Computed values

Formula  Space group  Case  Functional  Result
Cd4TeSe2S  I-42m  vacant sulfur site  HSE06  (2+/0) level relative to the valence band maximum 1.01 eV; (2+/0) level's depth below the conduction band minimum 0.55 eV
Cs3Sr2CeO6  C2/m  -  r2SCAN  ΔE_f -2.4 eV atom⁻¹
weberite-type Ca2Sb2O7  -  vacant calcium site, 4c site (0.25, 0.25, 0.25), most favorable growth conditions for this defect  r2SCAN with HSE06 band edges  formation energy with the Fermi level at midgap 2.94 eV
PdAu2Zn2  R-3m  -  r2SCAN  N_4d(E_F) of Pd in states/(eV·Pd atom) 0.14; N_5d(E_F) of Au in states/(eV·Au atom) 0.048; N_3d(E_F) of Zn in states/(eV·Zn atom) 0.006
ReRh2Pt2  I4/mmm  -  r2SCAN  asymmetry parameter of the electric field gradient at Re 0.00; main component V_zz of the EFG tensor at Rh 0.93 ×10²¹ V/m²; asymmetry parameter of the electric field gradient at Rh 0.00
ScNbCo2Bi2  Pmn2_1  (001) face, top layer Co, then NbBi, from the bulk band edges  r2SCAN  VBM depth below vacuum 3.9 eV
Zn3(BO3)(PO4)  Cm  -  GW (G0W0@r2SCAN)  calculated band gap 6.3 eV
MgBeS2  P3m1  -  r2SCAN+rVV10  mean atomic volume 17 Å3/atom